DFT results

According to r2SCAN meta-GGA, the (10-10) surface of Y2Pd6Sb3 (P-62m) (6.6 Å film) has a DOS near EF (about ±0.2 eV) of 0.657 states/eV per atom.
At the HSE06+SOC level, electrons in Ag2TeS3 (Cc) shows a maximum PF/τ at 300 K of 11 ×10¹⁰ W/(m K² s), a maximum PF/τ at 600 K of 24 ×10¹⁰ W/(m K² s) and a maximum PF/τ at 900 K of 30 ×10¹⁰ W/(m K² s).
At the r²SCAN and HSE06 level, Cr4NiZnS8 (F-43m, #216) shows an optical permittivity ε_opt of 8.22, an ionic contribution to the dielectric constant of 3.14, a RI of 2.87, a birefringence Δn of 0.000, a normal-incidence reflectivity from ε∞ of 0.233 and an αel of 41.3 Å³ per formula unit.
According to HSE06 hybrid DFT, the point defect Cl_O in BaZnBO3F (P-6, #174) has a charge-state transition level (+1/0) referenced to the VBM of 4.78 eV, a charge-state transition level (+1/0) under the CBM of 0.69 eV, a charge-state transition level (0/-1) referenced to the VBM of 4.85 eV and a charge-state transition level (0/-1) under the CBM of 0.63 eV.
At the r²SCAN+rVV10 level, ordered TlI0.4Br0.6 (C2/m, #12) shows a G-modulus of 5.2 GPa, an E-modulus of 14.2 GPa, a Poisson's ratio σ of 0.37, a mass density of 6.57 g/cc, a bulk modulus −V(∂P/∂V) of 17.8 GPa and a universal anisotropy factor AU of 4.7.
At the r2SCAN meta-GGA level, anti-CdI2-type Ti2O (P-3m1) shows an rms vibrational amplitude of titanium along a single axis at T = 0 K of 0.039 Å and an rms vibrational amplitude of oxygen along a single axis at T = 0 K of 0.052 Å.
At the DFT (PBEsol) level, Ti2HfAlN4 (P2/m, #10) shows a formation energy per atom of -1.70 eV atom⁻¹.
At the r2SCAN meta-GGA level, Al2Zn3Ca (P6/mmm, #191) shows an EFG Vzz (Ca) of 1.22 ×10²¹ V/m², a Ca-site field-gradient asymmetry parameter of 0.00, a Ca quadrupolar coupling magnitude of 1.20 MHz, a highest zero-field quadrupole resonance frequency of the Ca nuclei of 0.258 MHz, an EFG Vzz (Zn) of -1.02 ×10²¹ V/m² and a Zn-site field-gradient asymmetry parameter of 0.77.
According to r²SCAN with HSE06 band edges, Mg on Y's site in YScO3 (P63cm) (site 4b at 1/3 2/3 0.04) (remark: further charges may be stable) has a zero-phonon line energy E_ZPL for capture of an electron by the defect with charge 0 of 3.85 eV, an E_rel (e⁻ capture at q = 0) of 1.29 eV, a mean phonon energy ħω for electron capture at q = 0 of 59 meV, a lower bound on the HR factor for electron capture at charge 0 of 21.7, a classical barrier for nonradiative electron capture in the 0 charge state of 1.28 eV and a photoluminescence peak energy for radiative recombination of a conduction-band electron with the defect in charge state 0 of 2.57 eV.
At the r²SCAN+rVV10 level, PtSiBi (R-3m) shows a DOS at EF of 0.31 per eV per atom.
According to r²SCAN with HSE06 band edges, the point defect N_O in Al4Sc2Ba6O15 (P2/c, #13) (2e site (0, 0.72, 0.25)) (remark: further charges may be stable) has a zero-phonon line energy E_ZPL for capture of an electron by the defect with charge 0 of 3.11 eV, an E_rel (e⁻ capture at q = 0) of 1.01 eV, a mean phonon energy ħω for electron capture at q = 0 of 63 meV, a lower bound on the HR factor for electron capture at charge 0 of 16.0, a classical barrier for nonradiative electron capture in the 0 charge state of 1.10 eV and a photoluminescence peak energy for radiative recombination of a conduction-band electron with the defect in charge state 0 of 2.11 eV.
At the r²SCAN+rVV10 level, InPa2Sb3 (P-4m2, #115) shows a mean interband ε″ (800–2500 nm) of 32.
At the r2SCAN meta-GGA level, Y3Mg3PdSi2 (P-62m) shows a reflectance dip wavelength of 520 nm and a reflectivity at the dip wavelength of 47 %.
According to DFT (PBEsol), Cd7STe6 (R-3m, #166) (remark: without LO-TO splitting) has a maximum zone-center phonon frequency (no LO-TO splitting) of 179 cm^-1.
According to r²SCAN+rVV10, amorphous Si-Al-O (cation ratio Si:Al = 67:33) (remark: a learned potential made the glass) has a ρ of 2.305 g/cc, an E-modulus of 81.234 GPa, a ⟨CN_cation⟩ of 4.042, an average distance between bonded atoms of 1.667 Å and a formation energy of -2.998 eV atom⁻¹.
According to r2SCAN meta-GGA, wurtzite-derived Mg2SbN3 has a maximum distance from N to its first-shell neighbors of 2.160 Å.